## hexagonal close-packed Re
SevenNet-l3i5 (machine-learned potential) results
volume of the conventional unit cell: 30.18 Å³
number of atoms in the cell: 2

## Zr-Mn-Rh compound Zr₅MnRh₄ in P4/mmm, no. 123
HSE06 results
volume of the conventional unit cell (Z = 1): 172.0 Å³

## MgBeSi2N4 in I-4
r2SCAN results
volume of the conventional unit cell: 151.2 Å³
number of atoms in the cell: 16

## NbTa₂CN₂ in Cm, no. 8
HSE06 results
volume of the conventional unit cell (Z = 4): 261.1 Å³

## SrGe(PO4)2 in C2/m
r2SCAN results
volume of the conventional unit cell (24 atoms): 292.8 Å³

## Al₂GaIn₂BAs₆ in Cm, no. 8
HSE06 results
volume of the conventional unit cell: 546.0 Å³
number of formula units Z: 2

## MoWS₂Se₂ in Pm, no. 6
PBE+D3(BJ) results
volume of the conventional unit cell: 222.6 Å³
number of formula units Z: 2

## iron thallium sulfide (Fe₃TlS₃) in P6₃/m, no. 176
PBE results
volume of the conventional unit cell: 267.8 Å³
number of atoms in the cell: 14

## aluminum rhodium oxide (Al₄Rh₂O₉) in P6₃/mmc, no. 194
HSE06 results
volume of the conventional unit cell (Z = 2): 285.9 Å³

## In3Te2Se2 in C2/m
r2SCAN+rVV10 results
volume of the conventional unit cell (Z = 2): 388.8 Å³
volume per atom: 27.77 Å³

## ordered WSi₁.₅Ge₀.₅ in Amm2, no. 38
r2SCAN results
volume of the conventional unit cell (12 atoms): 166.0 Å³
volume per atom: 13.83 Å³

## CsRbTlAsTe3 in P213
r2SCAN+rVV10 results
volume of the conventional unit cell (Z = 4): 1123 Å³

## indium gallium antimonide (In₂GaSb₃) in P3m1, no. 156
r2SCAN+D4 results
volume of the conventional unit cell (Z = 1): 196.3 Å³
volume per atom: 32.72 Å³

## CdZn4S2Te3 in R3m
r2SCAN+SOC results
volume of the conventional unit cell (hexagonal axes): 782.0 Å³
number of formula units Z: 3

## ordered Mg₀.₅Cd₀.₅Te₀.₅Se₀.₅ in R3m, no. 160
r2SCAN results
volume of the conventional unit cell (hexagonal axes): 369.8 Å³
number of atoms in the cell: 12

## TlMnO₅P in Pnma, no. 62
r2SCAN+U results
volume of the conventional unit cell: 439.7 Å³
number of atoms in the cell: 32